- RaCo2(AsO4)2 [R-3]: r²SCAN+U energy of formation -1.85 eV/atom
- W7Ge3 [P21/m]: r²SCAN energy of formation 0.09 eV/atom
- RbBiIn2I6 [R3, no. 146]: r²SCAN+rVV10 energy of formation -0.69 eV/atom
- PdAu2Bi [Pmmn, no. 59]: r²SCAN energy of formation -0.09 eV/atom